AgHg(CO3)2 [C2/c] was studied in DFT (r2SCAN), where its volume of the unit cell (Z = 4) equals 485.2 Å³ and its volume per atom equals 12.13 Å³.
Within PET-OMat-S (machine-learned potential), Re2N [P63/mmc] is found to have a volume of the unit cell (Z = 2) of 69.98 Å³.
Within r2SCAN+U, NiSiO3 [C2/c] is found to have a volume of the unit cell (40 atoms) of 429.2 Å³ and a volume per atom of 10.73 Å³.
Within optB88-vdW, Al3Ru2 [P-3m1] is found to have a volume of the unit cell of 77.93 Å³ and a number of atoms in the cell of 5.
RbTl2CuBr5 [I4cm] was studied in r2SCAN+U+rVV10, where its volume of the unit cell equals 1099 Å³ and its number of atoms in the cell equals 36.
Within optPBE-vdW, orthorhombic CsPbBr3 [Pnma] is found to have a volume of the unit cell (20 atoms) of 780.5 Å³ and a volume per atom of 39.03 Å³.
Within DFT-PBEsol, MgZn3O4 [Cmcm] is found to have a volume of the unit cell (32 atoms) of 394.9 Å³.
BaCaBi [P4/nmm] was studied in DFT-PBEsol, where its volume of the unit cell equals 225.9 Å³, its number of formula units Z equals 2 and its volume per atom equals 37.64 Å³.
Within PBEsol+U, Cu6PbWTe8 [F-43m] is found to have a volume of the unit cell (64 atoms) of 1728 Å³.
Zr2AgCu3 [P3m1] was studied in SevenNet-0 (machine-learned potential), where its volume of the unit cell (Z = 1) equals 104.4 Å³.
W5GeSi2 [Ima2] was studied in PET-MAD-S 1.6 (machine-learned potential), where its volume of the unit cell equals 463.2 Å³ and its number of formula units Z equals 4.
Within vdW-DF3-opt2, 1T-titanium ditelluride is found to have a volume of the unit cell (Z = 1) of 78.90 Å³ and a volume per atom of 26.30 Å³.
Lu4PdAuCu2 [Pm] was studied in DFT-PBEsol, where its volume of the unit cell equals 162.0 Å³, its number of atoms in the cell equals 8 and its volume per atom equals 20.25 Å³.
CdSb2S4 [R-3m] was studied in r2SCAN+rVV10, where its volume of the unit cell (hexagonal axes, Z = 3) equals 487.0 Å³ and its volume per atom equals 23.19 Å³.
Within r2SCAN+U, Fe3WO6 [Ia-3] is found to have a volume of the unit cell of 872.0 Å³ and a number of formula units Z of 8.
Within DFT-PBEsol, ZrGeSiN4 [Imma] is found to have a volume of the unit cell of 299.1 Å³ and a number of formula units Z of 4.
Li2MoO4 (lithium molybdate) [I-4] was studied in DFT (r2SCAN), where its volume of the unit cell equals 186.1 Å³, its number of formula units Z equals 2 and its volume per atom equals 13.29 Å³.
SrHI3O9 [P21/c] was studied in DFT-PBEsol, where its volume of the unit cell equals 813.7 Å³, its number of atoms in the cell equals 56 and its volume per atom equals 14.53 Å³.
Within DFT (r2SCAN), Ti8Ru13Ge7 [P-1] is found to have a volume of the unit cell of 778.4 Å³, a number of formula units Z of 2 and a volume per atom of 13.90 Å³.
LaPdHgGa2 [I-4m2] was studied in SevenNet-l3i5 (machine-learned potential), where its volume of the unit cell equals 213.3 Å³ and its number of atoms in the cell equals 10.
Sb2Ga2NAs3 [P3m1] was studied in DFT-PBEsol, where its volume of the unit cell equals 188.1 Å³, its number of formula units Z equals 1 and its volume per atom equals 23.51 Å³.
Ni4InGe3 [Im-3m] was studied in r2SCAN+rVV10, where its volume of the unit cell equals 210.0 Å³, its number of formula units Z equals 2 and its volume per atom equals 13.13 Å³.
Sn2CdTe3 [Fmmm] was studied in PET-OMat-S (machine-learned potential), where its volume of the unit cell (Z = 4) equals 756.4 Å³.
L12 AuPd3 [Pm-3m] was studied in HISS, where its volume of the unit cell equals 62.22 Å³ and its number of formula units Z equals 1.
BaCa8As2P4 [P1] was studied in DFT (r2SCAN), where its volume of the unit cell equals 431.5 Å³ and its number of atoms in the cell equals 15.
Within hybrid DFT (HSE06), ZrTaPd8 [Cmmm] is found to have a volume of the unit cell (20 atoms) of 316.7 Å³.
Zn3HgS3Se [Pm] was studied in hybrid DFT (HSE06), where its volume of the unit cell equals 177.0 Å³ and its number of atoms in the cell equals 8.
AgHfF5 [I-4] was studied in DFT-PBEsol, where its volume of the unit cell equals 272.2 Å³, its number of formula units Z equals 2 and its volume per atom equals 19.44 Å³.
Mg2Mn3AlSe8 [R-3m] was studied in DFT-PBEsol, where its volume of the unit cell (hexagonal axes) equals 919.1 Å³ and its number of formula units Z equals 3.
ZrSiN2O [Cc] was studied in DFT (LDA), where its volume of the unit cell equals 302.0 Å³ and its number of atoms in the cell equals 20.
TlIn5Se7 [P21/m] was studied in r2SCAN+rVV10, where its volume of the unit cell equals 677.8 Å³, its number of formula units Z equals 2 and its volume per atom equals 26.07 Å³.
Within MACE-MPA-0 (machine-learned potential), Ba2IrAgC [P4/mmm] is found to have a volume of the unit cell (Z = 1) of 137.9 Å³ and a volume per atom of 27.59 Å³.